- Nb2VMn3Al6 (space group Imm2): HISS cell volume V (24 atoms) 319.4 Å³, volume per atom 13.31 Å³